Formula & Space group & Theory & Result \\
\hline
cubic Sc2IrAg & Fm-3m, cubic & DFT (PBEsol) & volume of the unit cell 280.7 Å³; number of atoms in the cell 16 \\
orthorhombic MnCo3B2 & Fmm2, orthorhombic & r2SCAN meta-GGA & conventional cell volume (Z = 4) 212.9 Å³; volume per atom 8.870 Å³ \\
orthorhombic Sc2Ir2B & Cmcm, orthorhombic & r2SCAN meta-GGA & cell volume V (Z = 4) 290.2 Å³ \\
Ti4FeC2N3 & R3m & GFN1-xTB (tight binding) & unit-cell volume (hexagonal axes) 258.6 Å³; number of atoms in the cell 30 \\
Na2LiNbO4 & P-6m2 & revPBE & volume of the unit cell (8 atoms) 108.2 Å³ \\
monoclinic CaAl4Si2O11 & Cc, monoclinic & r2SCAN meta-GGA & volume of the unit cell 646.6 Å³; number of atoms in the cell 72 \\
tetragonal SnGe4Si & I-4m2, tetragonal & DFT (PBEsol) & unit cell volume (Z = 2) 290.1 Å³; volume per atom 24.18 Å³ \\
cubic MnTiF6 & Fm-3m, cubic & r2SCAN meta-GGA & cell volume V 497.2 Å³; number of atoms in the cell 32 \\
orthorhombic NaLiTa2O6 & Cmmm, orthorhombic & SevenNet-0 (machine-learned potential) & volume of the conventional unit cell 238.7 Å³; number of formula units Z 2 \\
hexagonal Ag3Ni2O4 & P63/mmc, hexagonal & r2SCAN meta-GGA & unit cell volume 209.0 Å³; number of formula units Z 2 \\
hexagonal NbReSi & P-62m, hexagonal & r2SCAN meta-GGA & unit-cell volume 133.7 Å³; number of formula units Z 3; volume per atom 14.85 Å³ \\
AgCu2Sn & Pmm2 & DFT (PBE) & volume of the conventional unit cell 133.8 Å³; number of formula units Z 2 \\